## NbPdSi in Pnma, -2.4% biaxial strain in the (010) plane
PBEsol+DMFT results
largest paramagnetic-state d-shell local moment at long times: 0.106 μB
maximum instantaneous local moment of a d shell: 1.746 μB
ratio of the quasiparticle effective mass to the band mass: 1.107

## Pd<sub>2</sub>HfIn in P4/mmm
r²SCAN results
Fermi-level density of states g(E<sub>F</sub>) in the presence of SOC: 0.48 per eV per atom

## cubic BaF2 in Fm-3m, +1.6% biaxial strain in the (110) plane, other dimensions held
G0W0+BSE results
binding energy E<sub>b</sub> of the lowest-energy direct exciton: 1.285 eV
lowest dipole-allowed exciton energy: 8.503 eV
refractive index at 589 nm including excitonic effects: 1.567
measured: unstrained BaF2 (Fm-3m): refractive index = 1.48 (average index)

## C<sub>9</sub>H<sub>12</sub>INO<sub>3</sub> in P2<sub>1</sub>
r2SCAN+rVV10 shifted to the HSE06 gap results
n (λ = 589 nm, E at 33° to c): 1.76
refractive index along the b axis at 589 nm: 1.81
refractive index for 589 nm light polarised at an angle of 39° to the a-axis: 1.82